First-principles data

With r2SCAN, we obtain for Ti₁₁Zn₉Ga₄ [Cmmm] an energy of formation of -0.32 eV/atom.